r²SCAN run on (011) ZnSbTe surface in Pnma, No. 62 finished: γ_surf = 0.1 J/m²